We ran HSE06 on Si on In's site next to a vacancy of In in bixbyite In2O3 (space group Ia-3) (remark: the host may rearrange around Si_In–v_In(+1)) and found that its total magnetic moment in charge state +1 is 1 Bohr magnetons.

We ran r2SCAN on Ta2Co on a 4H-SiC(000-1) substrate and found that its interfacial energy is 1.65 J/m2.

When monoclinic Mo2WRu3Ni6 (space group C2/m, No. 12) (-3.6% (001) biaxial strain) is calculated with PET-OMat-S (machine-learned potential) (remark: without LO-TO splitting), the ω_max(Γ) is 296 cm⁻¹.

We ran r2SCAN on tetragonal CaMgZn2O4 (space group I-42m, No. 121) and found that its bulk modulus B_0 is 105 GPa.

We ran r2SCAN's bands fitted to HSE06's (with spin-orbit coupling) on tetragonal NaCu2VO4 (space group I-42m, No. 121) (temperature: 600, bands: hse06, carriers: holes, doping: 19) and found that its energy gap E_g of the band structure used, at the HSE06+SOC level is 2.25 eV.

When CsHgFCl2 (space group P21/m) is calculated with PBEsol, the lattice constant a is 7.572 Å, the length of lattice vector b is 4.489 Å, the lattice constant c is 8.415 Å, the ρ_calc is 5.088 g/cm³, the average nearest-neighbour interatomic distance is 2.432 Å and the conventional-cell β is 104.9 deg.

We ran r2SCAN on antiperovskite Sr3SnO and found that its V/N is 27 Å3/atom.

We ran r2SCAN with HSE06 band edges on Cr on the Sn site (Cr_Sn) in tetragonal TiSnO4 (space group I41md, No. 109) and found that its E(2+/+) - E_VBM is 0.90 eV, its E_CBM - E(2+/+) is 2.54 eV, its E(+/0) - E_VBM is 1.17 eV, its donor ionization energy (+/0) is 2.27 eV, its acceptor ionization energy (0/-) is 1.65 eV and its E_CBM - E(0/-) is 1.78 eV.

When hexagonal Zr6InSb2 (space group P-62m, No. 189) is calculated with r2SCAN, the Im ε_inter at ħω = 3 eV is 14 and the Im ε_inter at ħω = 5 eV is 7.2.

We ran PET-OMat-S (machine-learned potential) on cubic NbCu2 (space group Fd-3m, No. 227) and found that its V/N is 14 Å3/atom.

We ran HSE06 on B on the Be site paired with B on the Be site (B_Be–B_Be) in wurtzite BeO (space group P63mc, No. 186) and found that its complex binding energy (> 0 is attractive) for (B_Be–B_Be)^{2+} formed from B_Be^{+} + B_Be^{+} is -0.80 eV, its complex binding energy (> 0 is attractive) for (B_Be–B_Be)^{0} formed from B_Be^{-} + B_Be^{+} is 1.90 eV, its complex binding energy (> 0 is attractive) for (B_Be–B_Be)^{-} formed from B_Be^{-} + B_Be^{0} is 2.50 eV and its complex binding energy (> 0 is attractive) for (B_Be–B_Be)^{2-} formed from B_Be^{-} + B_Be^{-} is 1.45 eV.

When a germanium–oxygen divacancy (V_Ge–V_O) in rutile GeO2 (space group P42/mnm, No. 136) is calculated with PBE0 (remark: v_Ge–v_O can rearrange into a lower defect; v_Ge(-4) may not be converged; v_Ge can rearrange into a lower defect), the complex binding energy (> 0 is attractive) for (V_Ge–V_O)^{2-} formed from V_Ge^{4-} + V_O^{2+} is 4.53 eV.

When Ra2YPO6 (space group Fm-3m) is calculated with DSH, the computed band-gap energy is 7.5 eV.

We ran r2SCAN+rVV10 on KErSnCl6 (space group P312) (remark: 4f levels left out) and found that its computed band-gap energy is 4.1 eV.

When orthorhombic IrIn2BiO8 (space group Cmmm, No. 65) is calculated with vdW-DF2, the magnetization M is 0.1 μ_B/atom.

When La2NIBr2 (space group C2/m) is calculated with HSE06, the computed direct band gap is 2.88 eV, the computed band gap in the presence of spin-orbit coupling is 2.66 eV and the computed smallest same-k valence-to-conduction gap with SOC is 2.72 eV.